{"formula": "Na2Sr3PaSe6", "sg": "C2/m", "xc": "r2SCAN+rVV10", "heat of formation [eV atom⁻¹]": -1.97}